[r2SCAN, harmonic] Nb2Se (C2/m): upper bound over lower bound of the lowest forbidden phonon frequency range (DFT-r2SCAN, 1 if there is none) = 1, r2SCAN ZPE = 31.9 meV/atom, lattice vibrational entropy (r2SCAN, T = 298 K) = 95.4 J/(mol K)
[r2SCAN] hexagonal MnTi6As2 (P-62m): energy above the convex hull = 38 meV/atom, E_coh = 4.75 eV/atom, D(EF) = 0.65 per eV per atom, Sommerfeld parameter γ from the bare DOS at EF = 13.86 mJ/(mol K²), ρ_calc = 5.74 g/cm^3
[r2SCAN] triclinic ZnAg6Sb (P-1): energy above the convex hull = 105 meV/atom, E_coh = 2.57 eV/atom, D(EF) = 0.25 per eV per atom, Sommerfeld parameter γ from the bare DOS at EF = 4.80 mJ/(mol K²), ρ_calc = 9.22 g/cm^3, spin-orbit-corrected formation energy per atom = 0.081 eV/atom
[PBEsol+DMFT] TiPtS3Se (P3m1): Sommerfeld coefficient γ = 19.236 mJ/(mol K²)